- FeIr3 [P4/mmm], biaxial ε∥ = +0.75%, (001) plane: PET-OMat-S (machine-learned potential) highest Gamma-point phonon wavenumber of the calculated cell 223.5 cm⁻¹, strain-induced change in total energy 1.868 meV atom⁻¹, half-trace of the in-plane stress tensor (compression negative) 2.859 GPa